Compound  Space group  Method  Result
CsNaLaRuO6  F-43m  r2SCAN  volume of the conventional unit cell (Z = 4) 624.5 Å³
Sc4PbAsTe2  P2/m  r2SCAN  unit-cell volume 196.6 Å³; number of atoms in the cell 8; volume per atom 24.58 Å³
YbRu3B2  P6/mmm  r2SCAN-L  cell volume V (6 atoms) 78.31 Å³; volume per atom 13.05 Å³
RbLaSe2  R-3m  LDA  cell volume V (hexagonal axes, Z = 3) 381.8 Å³